Calculated properties

r2SCAN meta-GGA run on La2MgGaS5 (Cmc21) finished: plasma frequency = 2.31 eV, root-mean-square Fermi velocity = 4.64 ×10⁵ m/s, electrical resistivity times electron MFP = 46.7 ×10⁻¹⁶ Ω m², lowest plasma frequency ω_p = 0.52 eV, largest principal plasma frequency = 3.75 eV, ρλ product along the best axis = 18.0 ×10⁻¹⁶ Ω m²
r2SCAN meta-GGA run on Zr2B (C2/m) finished: plasma frequency = 2.31 eV, root-mean-square Fermi velocity = 3.00 ×10⁵ m/s, electrical resistivity times electron MFP = 29.3 ×10⁻¹⁶ Ω m², lowest plasma frequency ω_p = 1.73 eV, largest principal plasma frequency = 2.63 eV, ρλ product along the best axis = 23.1 ×10⁻¹⁶ Ω m²
r2SCAN meta-GGA run on LaY3Ru (Cm) finished: plasma frequency = 1.70 eV, root-mean-square Fermi velocity = 1.96 ×10⁵ m/s, electrical resistivity times electron MFP = 37.3 ×10⁻¹⁶ Ω m², lowest plasma frequency ω_p = 1.39 eV, largest principal plasma frequency = 2.01 eV, ρλ product along the best axis = 28.2 ×10⁻¹⁶ Ω m²
r2SCAN meta-GGA run on Sc4SiAsS2 (P2/m) finished: plasma frequency = 3.94 eV, root-mean-square Fermi velocity = 6.92 ×10⁵ m/s, electrical resistivity times electron MFP = 22.0 ×10⁻¹⁶ Ω m², lowest plasma frequency ω_p = 3.88 eV, largest principal plasma frequency = 3.98 eV, ρλ product along the best axis = 21.3 ×10⁻¹⁶ Ω m²